We ran r2SCAN+rVV10 on IrGe(001) deposited on YPt$_{3}$(100) and found that its work of separation is 3.40 J/m², its shortest distance across is 2.40 Å and its contact potential is -0.51 eV. When the (0001) face of As$_{2}$Se$_{2}$S (R$\bar{3}$m, #166) (Se termination above As, from the bulk band edges) is calculated with r2SCAN+rVV10, the surface ionization energy is 5.2 eV. We ran r²SCAN on Dy$_{2}$InGe$_{2}$ (P4/mbm, #127) and found that its interband ε2 (3 eV) is 20 and its interband ε2 (5 eV) is 8.0. We ran r²SCAN on Zr$_{3}$ZnN (Cmcm, #63) and found that its rms displacement at 298 K (Zr, a) is 0.063 Å, its rms displacement at 298 K (Zr, b) is 0.067 Å, its rms displacement at 298 K (Zr, c) is 0.064 Å, its rms displacement at 298 K (Zn, a) is 0.093 Å, its rms displacement at 298 K (Zn, b) is 0.078 Å and its rms displacement at 298 K (Zn, c) is 0.076 Å.